Stillinger-Weber (force field) gives CdZn3SeTeS2 (space group Amm2) a transverse sound velocity v_t of the polycrystalline aggregate of 2.636 km/s and a Debye temperature from elastic constants of 303.9 K.
MACE-MPA-0 (machine-learned potential) gives Sn4Se5S3 (space group Cm) a transverse sound velocity v_t of the polycrystalline aggregate of 2.020 km/s and a Debye temperature from elastic constants of 224.2 K.
PET-OMat-S (machine-learned potential) gives CdAlInS4 (space group I-4) a transverse sound velocity v_t of the polycrystalline aggregate of 1.669 km/s and a Debye temperature from elastic constants of 185.3 K.
GGA-PBEsol gives Ir2Cu2Ni (space group C2/m) (remark: doubtful: it relaxed to a cell whose proportions differ from the given one's by over 8%) a transverse sound velocity v_t of the polycrystalline aggregate of 2.801 km/s and a Debye temperature from elastic constants of 400.7 K.
PET-OMat-S+D3(BJ) (machine-learned potential) predicts that Al8P3As4Sb (space group Pm) has a transverse sound velocity v_t of the polycrystalline aggregate of 3.412 km/s and a Debye temperature from elastic constants of 400.9 K.
GGA-PBEsol gives ZrTaFeAl3 (space group R3m) a transverse sound velocity v_t of the polycrystalline aggregate of 3.656 km/s and a Debye temperature from elastic constants of 483.7 K.
GGA-PBEsol gives Be2Zn2STe3 (space group Pm) a transverse sound velocity v_t of the polycrystalline aggregate of 2.545 km/s and a Debye temperature from elastic constants of 297.7 K.
GGA-PBEsol predicts that ScGaY2N4 (space group Cmmm) has a transverse sound velocity v_t of the polycrystalline aggregate of 4.266 km/s and a Debye temperature from elastic constants of 604.9 K.
GGA-PBEsol gives Cd5ZnTe2S2Se2 (space group Cm) a transverse sound velocity v_t of the polycrystalline aggregate of 1.715 km/s and a Debye temperature from elastic constants of 189.9 K.
rVV10 predicts that Al4HfZrN4 (space group P2/m) has a transverse sound velocity v_t of the polycrystalline aggregate of 4.160 km/s and a Debye temperature from elastic constants of 601.5 K.
GGA-PBEsol gives Pu2Ir3Rh3B4 (space group P6/mmm) (1/1 superlattice) a transverse sound velocity v_t of the polycrystalline aggregate of 2.813 km/s and a Debye temperature from elastic constants of 397.3 K.
MACE-MPA-0 (machine-learned potential) gives Sc6InGa2S3 (space group C2/m) a transverse sound velocity v_t of the polycrystalline aggregate of 3.242 km/s and a Debye temperature from elastic constants of 396.5 K.
r²SCAN predicts that Mg2PtO4 (space group Cmmm) has a transverse sound velocity v_t of the polycrystalline aggregate of 3.342 km/s and a Debye temperature from elastic constants of 496.4 K.
GGA-PBEsol gives KNaLiAlH6 (space group F-43m) a transverse sound velocity v_t of the polycrystalline aggregate of 4.263 km/s and a Debye temperature from elastic constants of 636.0 K.
SevenNet-l3i5 (machine-learned potential) predicts that TiNb2Ru4Al (space group R3m) (R3m-type order, 25% pairs of dissimilar atoms) has a transverse sound velocity v_t of the polycrystalline aggregate of 2.253 km/s and a Debye temperature from elastic constants of 307.2 K.
GGA-PBEsol predicts that SrO6Br2 (space group C2/c) (at the lattice parameters of BaO6Br2) has a transverse sound velocity v_t of the polycrystalline aggregate of 1.702 km/s and a Debye temperature from elastic constants of 214.5 K.
GGA-PBEsol gives Fe5Al2 (space group R-3m) a transverse sound velocity v_t of the polycrystalline aggregate of 3.475 km/s and a Debye temperature from elastic constants of 511.1 K.
GGA-PBEsol predicts that Al2B3N4P (space group Imm2) has a transverse sound velocity v_t of the polycrystalline aggregate of 7.281 km/s and a Debye temperature from elastic constants of 1162 K.
GGA-PBEsol predicts that Y2SnS4 (space group C2/m) has a transverse sound velocity v_t of the polycrystalline aggregate of 2.510 km/s and a Debye temperature from elastic constants of 282.6 K.
r²SCAN gives BaEu4Y4 (space group I4/mmm) a transverse sound velocity v_t of the polycrystalline aggregate of 1.496 km/s and a Debye temperature from elastic constants of 146.4 K.
r²SCAN predicts that Sr2AgAuO4 (space group C2/m) has a transverse sound velocity v_t of the polycrystalline aggregate of 2.155 km/s and a Debye temperature from elastic constants of 288.1 K.
PET-OMat-S (machine-learned potential) predicts that AcRuCoO6 (space group P-31m) has a transverse sound velocity v_t of the polycrystalline aggregate of 2.333 km/s and a Debye temperature from elastic constants of 327.7 K.
rVV10 predicts that AgBS2 (space group C2/c) has a transverse sound velocity v_t of the polycrystalline aggregate of 2.051 km/s and a Debye temperature from elastic constants of 252.1 K.
PET-OMat-S (machine-learned potential) predicts that CuAuCdGeS3Te (space group P1) has a transverse sound velocity v_t of the polycrystalline aggregate of 1.742 km/s and a Debye temperature from elastic constants of 201.6 K.
GGA-PBEsol gives Mn2GeSe4 (space group I-42m) a transverse sound velocity v_t of the polycrystalline aggregate of 1.672 km/s and a Debye temperature from elastic constants of 192.9 K.